Simulation summary

r2SCAN+U predicts that BiCoPtO6 in P-31c has a bare Drude plasma energy of 1.43 eV, a smallest principal Drude plasma energy ħω_p of 1.29 eV, a solar absorptivity of the opaque material of 67 %, a luminous transmittance of a 10 nm thick film of 75 %, a hyperbolic window width of 0.00 eV and a mean interband ε″ (800–2500 nm) of 16. r2SCAN+rVV10 gives monoclinic Cu2ZnGeTe3S in Cm (at T = 300 K) a phonon thermal conductivity of 7.0 W/mK, a phonon thermal conductivity of the isotopically pure crystal of 7.2 W/mK, a phonon thermal conductivity κ_ph in grains of size 100 nm of 3.4 W/mK, a thermal diffusivity of the lattice of 4.4 mm²/s, a C_V per unit volume of 1.61 MJ/(m³ K) and a C_v-weighted anharmonic phonon linewidth as % of frequency of 1.3.